Computed values

amorphous zirconium hafnium oxide (Zr₀.₆₁Hf₀.₃₉O₂)
functional: r²SCAN with HSE06's shift
remark: a learned potential made the glass
calculated Tauc-plot optical bandgap: 5.18 eV
n(633 nm): 2.150

TiZr3SSe7 (P3m1), +0.5% biaxial strain in the (0001) plane
functional: HSE06+D3
strain perpendicular to the (0001) plane: -0.152 %